DFT results

Compound	Space group	Method	Result
orthorhombic PdY$_2$Ca	Cmcm	r2SCAN	electrons per atom (filled shells, Y 4d) 2.1; band centre from the Fermi level (filled shells, Y 4d) -1.35 eV; electrons per atom (filled shells, Pd 4d) 9.3; band centre from the Fermi level (filled shells, Pd 4d) -3.48 eV
NiNb2O6	P-1	r2SCAN+U	elastic constant (C11) 159 GPa; elastic constant (C12) 69.9 GPa; elastic constant (C13) 65.6 GPa; elastic constant (C22) 161 GPa; elastic constant (C23) 60.3 GPa; elastic constant (C33) 164 GPa
Ca2CdTeO6	R3	r2SCAN+D3(BJ)-ATM	volume 13.1 Å³/atom
rhombohedral Te$_2$Se	R3m	r2SCAN shifted to the HSE06 gap + spin-orbit coupling	refractive index at 589 nm (across c) 5.45; refractive index at 589 nm (along c) 6.83